First-principles data

r²SCAN run on monoclinic La₃Pt₃Ge (space group C2/m, No. 12) finished: volume = 24.0 Å³ per atom
LDA run on hexagonal V₂NbSe₄Te₂ (space group P6̄m2, No. 187) (remark: doubtful: the smearing may have much effect on the result) finished: density of states within about 0.2 eV of the Fermi level = 1.118 states/eV per atom, spin polarisation near the Fermi level = -13.19 %, largest spin moment on one atom = 0.458 μB